Computed values

LDA gives rhombohedral Sc₂HfN₂ (space group R3̄m, rhombohedral) a cell volume (hexagonal axes) of 202.7 Å³, a number of formula units Z of 3 and a volume per atom of 13.51 Å³.